Simulation summary

Ag₂HgSiTe₂Se₂ [C2] by r²SCAN + SOC (remark: The undoped crystal's own electrons and holes change the coefficient by 10 μV/K or more up to 10¹⁸ per cm³ at 600 K and up to 10¹⁹ at 900 K, and the second set's often at heavier doping and lower temperature too. Those values, of which some even have their sign reversed, hang on the gap, and on giving electrons and holes the same relaxation time. r2SCAN usually makes a gap too narrow. HSE06 gives these bands a gap of 0.88 eV) -> Seebeck coefficient α without doping (third most conductive axis, T = 300 K) -695 μV K⁻¹, Seebeck coefficient α without doping (third most conductive axis, T = 600 K) -326 μV K⁻¹, Seebeck coefficient α without doping (third most conductive axis, T = 900 K) -175 μV K⁻¹